Calculated properties

[r2SCAN+rVV10] C15H7BBr4F2N2 (space group C2/c): average QTAIM charge of C = 0.11 e, average QTAIM charge of H = 0.08 e, average QTAIM charge of B = 2.43 e, average QTAIM charge of N = -1.50 e, average QTAIM charge of Br = 0.00 e, average QTAIM charge of F = -0.86 e